Simulation summary

| Formula | Symmetry | System | Functional | Result |
|---|---|---|---|---|
| molybdenite (MoS2) | P63/mmc | vacancy–F defect pair (V(Mo)–F(S)) | hybrid DFT (HSE06) | E_bind (p-type limit, EF = Ev, positive means attraction) 1.95 eV; E_bind (EF = Ev + Eg/2, positive means attraction) 2.37 eV; E_bind (neutral pair from neutral constituents, positive means attraction) 2.51 eV |
| diamond-cubic Ge | - | O–Al defect pair (O(i)–Al(Ge)) | hybrid DFT (HSE06) | E_bind (p-type limit, EF = Ev, positive means attraction) 0.72 eV; E_bind (EF = Ev + Eg/2, positive means attraction) 0.72 eV; E_bind (n-type limit, EF = Ec, positive means attraction) 0.72 eV; E_bind (neutral pair from neutral constituents, positive means attraction) 0.72 eV |